formula & symmetry & method & result \\
\hline
OSc$_{4}$ & Pm$\bar{3}$m & PBEsol & volume per atom 18.1 A^3/atom \\
Al$_{2}$Sn$_{2}$Sr$_{3}$ & Immm & HSE06 + SOC & ratio of c-axis electrical conductivity to relaxation time at room temperature without doping 18 ×10¹⁸ per Ω m s; ratio of c-axis electrical conductivity to relaxation time at 600 K without doping 17 ×10¹⁸ per Ω m s; ratio of c-axis electrical conductivity to relaxation time at 900 K without doping 17 ×10¹⁸ per Ω m s \\